Simulation summary

[PBE] Pt3Pd2Ni3Si4 in Pm: cell volume V (Z = 1) = 162.4 Å³
[PET-OMat-S (machine-learned potential)] ZrBa2Li2Se4S in Cm, No. 8: unit cell volume (Z = 2) = 529.6 Å³, volume per atom = 26.48 Å³
[PBEsol] Ni7Cu3 in C2/m: cell volume (Z = 2) = 212.4 Å³
[PET-OMAD-S (machine-learned potential)] ordered Ge0.8Si0.2 in C2/m, No. 12: unit cell volume = 442.5 Å³, number of atoms in the cell = 20